Computed values

Compound & Method & Computed band gap [eV] & experimental value \\
\hline
arsenopyrite-type RuAsS & HSE06 & 1.55 & optical gap 1.2 eV (arsenopyrite type, 298 K, approximate, diffuse reflectance) \\